Calculations on Sr2YPt4Ge3 [P-4m2] with r2SCAN meta-GGA yield an unscreened free-electron (Drude) plasma energy of 3.62 eV, a minimum unscreened plasma energy over polarizations of 2.89 eV, a lowest plasmon frequency of 13.87 eV, a plasmonic quality factor −ε1/ε2 at 633 nm of 0.18, a percentage of solar radiation absorbed by an opaque slab of 45 % and a luminous transmittance T_lum for a 10 nm thin film of 42 %.

Calculations on RbBeRhSe3 [Cmcm] with HSE06 hybrid DFT yield a computed smallest direct gap of 1.01 eV and a computed band gap including spin-orbit coupling of 0.95 eV.